DFT results

GaAlSn in P21/m; DFT-r2SCAN; minimum gallium–aluminum bond distance d_min 2.74 Å; minimum aluminum–tin bond distance d_min 2.94 Å
barium zinc antimonide (BaZnSb2) in Pnma, No. 62; r²SCAN+rVV10; minimum zinc–antimony bond distance d_min 2.74 Å; minimum Sb–Sb interatomic distance 2.93 Å; minimum barium–antimony bond distance d_min 3.53 Å
Ti-V-Mo compound TiV4Mo3 in P4/mmm, No. 123; DFT-r2SCAN; minimum vanadium–molybdenum bond distance d_min 2.64 Å; minimum titanium–vanadium bond distance d_min 2.69 Å
C4H12CuN2O6 in C2/c, No. 15; r²SCAN+rVV10; minimum hydrogen–oxygen bond distance d_min 0.99 Å; minimum nitrogen–hydrogen bond distance d_min 1.02 Å; minimum hydrogen–carbon bond distance d_min 1.09 Å; minimum carbon–oxygen bond distance d_min 1.26 Å; minimum nitrogen–copper bond distance d_min 1.97 Å
Mg-Rh-Ir-Al compound MgRhIrAl in F-43m, No. 216; DFT-r2SCAN; minimum magnesium–iridium bond distance d_min 2.62 Å; minimum magnesium–rhodium bond distance d_min 2.62 Å; minimum rhodium–aluminum bond distance d_min 2.62 Å
C14H15ClO2S in P-1, No. 2; r²SCAN+rVV10; minimum carbon–hydrogen bond distance d_min 1.08 Å; minimum C–C interatomic distance 1.37 Å; minimum carbon–oxygen bond distance d_min 1.37 Å; minimum oxygen–sulfur bond distance d_min 1.50 Å; minimum carbon–chlorine bond distance d_min 1.74 Å
DyErCu2O2Se2 in P4mm, No. 99; DFT-r2SCAN; minimum erbium–oxygen bond distance d_min 2.21 Å; minimum dysprosium–oxygen bond distance d_min 2.23 Å; minimum copper–selenium bond distance d_min 2.50 Å
Fe4Pd15Bi in P4/mmm; DFT-r2SCAN; minimum iron–palladium bond distance d_min 2.72 Å; minimum Pd–Pd interatomic distance 2.72 Å; minimum palladium–bismuth bond distance d_min 2.77 Å
La-Y-Ni-Ga compound LaYNi2Ga2 in P-3m1, No. 164; DFT-r2SCAN; minimum nickel–gallium bond distance d_min 2.46 Å; minimum yttrium–nickel bond distance d_min 2.98 Å; minimum lanthanum–gallium bond distance d_min 3.23 Å
C16H36Ag2N8O8 in P-1, No. 2; r²SCAN+rVV10; minimum oxygen–hydrogen bond distance d_min 0.98 Å; minimum carbon–hydrogen bond distance d_min 1.09 Å; minimum carbon–oxygen bond distance d_min 1.26 Å; minimum carbon–nitrogen bond distance d_min 1.46 Å; minimum silver–oxygen bond distance d_min 2.35 Å
Ba6Sb2PSe in P21/c; r²SCAN+rVV10; minimum barium–phosphorus bond distance d_min 3.10 Å; minimum barium–selenium bond distance d_min 3.20 Å; minimum barium–antimony bond distance d_min 3.50 Å
cesium platinum hydride (Cs3PtH5) in P4/mbm, No. 127; DFT-r2SCAN; minimum platinum–hydrogen bond distance d_min 1.65 Å; minimum cesium–hydrogen bond distance d_min 2.98 Å
silver indium tungsten oxide (AgInW2O8) in C2/c, No. 15; DFT-r2SCAN; minimum tungsten–oxygen bond distance d_min 1.78 Å; minimum indium–oxygen bond distance d_min 2.13 Å; minimum silver–oxygen bond distance d_min 2.28 Å
C10H7N3 in P-1, No. 2; r²SCAN+rVV10; minimum carbon–hydrogen bond distance d_min 1.08 Å; minimum carbon–nitrogen bond distance d_min 1.16 Å
strontium lead platinum oxide (SrPb2PtO6) in P2_1/c, No. 14; DFT-r2SCAN; minimum platinum–oxygen bond distance d_min 1.98 Å; minimum lead–oxygen bond distance d_min 2.32 Å; minimum strontium–oxygen bond distance d_min 2.41 Å
C18H18Cl2N2O2 in P-1, No. 2; r²SCAN+rVV10; minimum hydrogen–oxygen bond distance d_min 1.00 Å; minimum hydrogen–nitrogen bond distance d_min 1.01 Å; minimum carbon–hydrogen bond distance d_min 1.08 Å; minimum carbon–oxygen bond distance d_min 1.35 Å; minimum C–C interatomic distance 1.39 Å; minimum carbon–chlorine bond distance d_min 1.74 Å
C5H7ClN2O3S in P2_1/c, No. 14; r²SCAN+rVV10; minimum hydrogen–nitrogen bond distance d_min 1.02 Å; minimum carbon–hydrogen bond distance d_min 1.08 Å; minimum carbon–nitrogen bond distance d_min 1.33 Å; minimum C–C interatomic distance 1.39 Å; minimum oxygen–sulfur bond distance d_min 1.45 Å; minimum carbon–chlorine bond distance d_min 1.72 Å
Cs2CeNp2S6 in C2/m; r²SCAN+rVV10; minimum neptunium–sulfur bond distance d_min 2.76 Å; minimum cerium–sulfur bond distance d_min 2.85 Å; minimum cesium–sulfur bond distance d_min 3.51 Å
zinc palladium oxide (ZnPdO3) in R-3, No. 148; DFT-r2SCAN; minimum zinc–oxygen bond distance d_min 1.98 Å; minimum palladium–oxygen bond distance d_min 2.00 Å
Na3Ir2O6 in R-3; DFT-r2SCAN; minimum iridium–oxygen bond distance d_min 1.98 Å; minimum sodium–oxygen bond distance d_min 2.30 Å
RbPaI2Br8 in P-1, No. 2; r²SCAN+rVV10; minimum iodine–bromine bond distance d_min 2.54 Å; minimum protactinium–bromine bond distance d_min 2.68 Å; minimum rubidium–bromine bond distance d_min 3.55 Å
Dy2SiO4Se in Pbcm, No. 57; DFT-r2SCAN; minimum silicon–oxygen bond distance d_min 1.63 Å; minimum dysprosium–oxygen bond distance d_min 2.34 Å; minimum dysprosium–selenium bond distance d_min 2.87 Å
palladium selenide (Pd3Se) in Cmcm, No. 63; DFT-r2SCAN; minimum palladium–selenium bond distance d_min 2.51 Å
Hf6AlN in R-3; DFT-r2SCAN; minimum hafnium–nitrogen bond distance d_min 2.23 Å; minimum hafnium–aluminum bond distance d_min 3.05 Å
V-Ir-Sn compound VIrSn in F-43m, No. 216; DFT-r2SCAN; minimum iridium–tin bond distance d_min 2.62 Å; minimum vanadium–iridium bond distance d_min 2.62 Å
Ca2Rh5B2Bi in P4/mbm, No. 127; DFT-r2SCAN; minimum rhodium–boron bond distance d_min 2.20 Å; minimum calcium–boron bond distance d_min 2.82 Å; minimum rhodium–bismuth bond distance d_min 2.85 Å
lanthanum gold silicide (La3Au3Si2) in Cmcm, No. 63; DFT-r2SCAN; minimum gold–silicon bond distance d_min 2.52 Å; minimum lanthanum–gold bond distance d_min 3.08 Å; minimum lanthanum–silicon bond distance d_min 3.21 Å
tantalum nickel silicide (Ta2NiSi) in Amm2, No. 38; DFT-r2SCAN; minimum nickel–silicon bond distance d_min 2.25 Å; minimum tantalum–nickel bond distance d_min 2.60 Å
La-Mg-Ga compound La4MgGa3 in P4/mmm, No. 123; DFT-r2SCAN; minimum lanthanum–gallium bond distance d_min 3.26 Å; minimum lanthanum–magnesium bond distance d_min 3.35 Å
yttrium iridium gallium germanide (Y2Ir4Ga3Ge) in P-4m2, No. 115; DFT-r2SCAN; minimum iridium–gallium bond distance d_min 2.43 Å; minimum iridium–germanium bond distance d_min 2.47 Å; minimum yttrium–iridium bond distance d_min 3.16 Å
UAm6O12 in R-3; DFT-r2SCAN; minimum uranium–oxygen bond distance d_min 2.16 Å; minimum americium–oxygen bond distance d_min 2.26 Å
Ti3Ru2Pd in P4/mmm; DFT-r2SCAN; minimum titanium–ruthenium bond distance d_min 2.64 Å; minimum titanium–palladium bond distance d_min 2.74 Å